Computed values

We ran r²SCAN on Ta5Mo4Cr (P4/mmm) and found that its spectral reflectance R(λ) at 450 nm is 51 %, its spectral reflectance R(λ) at 550 nm is 49 %, its spectral reflectance R(λ) at 633 nm is 53 % and its spectral reflectance R(λ) at 650 nm is 54 %. When hexagonal Hf₄AlSnC₂ (P6̄m2) is calculated with r²SCAN, the spectral reflectance R(λ) at 450 nm is 44 %, the spectral reflectance R(λ) at 550 nm is 44 %, the spectral reflectance R(λ) at 633 nm is 51 % and the spectral reflectance R(λ) at 650 nm is 52 %. When rhombohedral Pd₆Al (R3̄m) is calculated with r²SCAN, the spectral reflectance R(λ) at 450 nm is 55 %, the spectral reflectance R(λ) at 550 nm is 61 %, the spectral reflectance R(λ) at 633 nm is 64 % and the spectral reflectance R(λ) at 650 nm is 65 %. We ran r²SCAN on tetragonal Cu₃Au₁₂In (P4/mmm) and found that its spectral reflectance R(λ) at 450 nm is 48 %, its spectral reflectance R(λ) at 550 nm is 55 %, its spectral reflectance R(λ) at 633 nm is 81 % and its spectral reflectance R(λ) at 650 nm is 84 %. When orthorhombic SrPt₂Au₁₀ (Fmmm) is calculated with r²SCAN, the spectral reflectance R(λ) at 450 nm is 50 %, the spectral reflectance R(λ) at 550 nm is 56 %, the spectral reflectance R(λ) at 633 nm is 59 % and the spectral reflectance R(λ) at 650 nm is 60 %. When orthorhombic Pd₈Zn₂Se (Immm) is calculated with r²SCAN, the spectral reflectance R(λ) at 450 nm is 53 %, the spectral reflectance R(λ) at 550 nm is 59 %, the spectral reflectance R(λ) at 633 nm is 59 % and the spectral reflectance R(λ) at 650 nm is 59 %. When orthorhombic Sr₂Ir₂Cu (Immm) is calculated with r²SCAN, the spectral reflectance R(λ) at 450 nm is 45 %, the spectral reflectance R(λ) at 550 nm is 45 %, the spectral reflectance R(λ) at 633 nm is 44 % and the spectral reflectance R(λ) at 650 nm is 46 %. We ran r²SCAN on triclinic Zn₄Al₃ (P1̄) and found that its spectral reflectance R(λ) at 450 nm is 85 %, its spectral reflectance R(λ) at 550 nm is 74 %, its spectral reflectance R(λ) at 633 nm is 72 % and its spectral reflectance R(λ) at 650 nm is 77 %.